Calculated properties

With r2SCAN+rVV10, against HSE06's band edges, we obtain for a hydrogen interstitial in CdSnSb$_2$ (space group I-42d) a ΔE$_{form}$(H_i, q = +1) at the VBM of 1.36 eV.